First-principles data

Within harmonic phonons (r2SCAN+U, with PBEsol+U's Born charges), GaCrO3 (space group R-3) (element: Ga) is found to have an RMS displacement of Ga along one axis at 0 K (r2SCAN+U) of 0.0351 Å and an RMS displacement of Ga along one axis at 298 K (r2SCAN+U) of 0.058 Å.